CuGe2Nd (space group Cmcm) by DFT (r2SCAN) => shear modulus G 46.5 GPa, modulus of elasticity 120 GPa, Poisson ratio (ν) 0.29, crystal density 7.61 g/cm³, B 92.7 GPa, A_U 0.27
La5Ag3 (space group P4/mmm) by DFT (r2SCAN) => net magnetic moment μ 0.00 μ_B/atom
Ba2PSb2Sc2(1 0 0) surface (space group I4/mmm), 7.4 Å thick film by hybrid DFT (HSE06) => density of states within about 0.2 eV of the Fermi energy 0.403 states/eV per atom
GaHfInTi (space group P4mm) by MVS => density of states within about 0.4 eV of the Fermi energy 0.653 states/eV per atom
Cu2AlS3 (space group Cc) by DFT (r2SCAN) => DOS at E_F 0.56 per eV per atom
CsH2RbS2 (space group Pm) by r2SCAN+rVV10 => E_hull 33 meV per atom, cohesive energy (E_coh) 2.99 eV per atom, crystal density 2.82 g/cm³
zinc-blende BeSe (space group F-43m), electrons by r2SCAN with spin–orbit coupling => peak thermoelectric power factor per relaxation time at 300 K 8.8 ×10¹⁰ W/(m K² s), peak thermoelectric power factor per relaxation time at 600 K 24 ×10¹⁰ W/(m K² s), peak thermoelectric power factor per relaxation time at 900 K 44 ×10¹⁰ W/(m K² s)
C2/c Bi2Se3O10(100) covered by R-3m NaInSe2(01-12) by r2SCAN+rVV10 => work of separation per unit area 0.74 J m⁻², minimum atom–atom distance between film and substrate 2.32 Å, interface dipole -0.52 eV